Calculated properties

Formula; Symmetry; Case; Functional; Result
C7H5FO2; P21/c, monoclinic; -; r²SCAN + SOC; electronic band gap at the r2SCAN+SOC level 3.62 eV
Fe2NiTe2; Ibam, orthorhombic; -; r²SCAN+rVV10; N(EF) 0.082 per eV per atom
O6Sc2TiV; R3, rhombohedral; temp. 600 K; r²SCAN+U; "cubic anharmonic force as a percentage of the harmonic force at classical thermal displacements 21; four-phonon percentage of the total scattering rate of heat-carrying phonons 6; coherence contribution to lattice thermal conductivity in percent 12"
BaCoLaO4; P212121, orthorhombic; -; r²SCAN+U; "hole effective mass along [001] 12 m_e; m*h,a 12 m_e; hole effective mass along the b axis 14 m_e"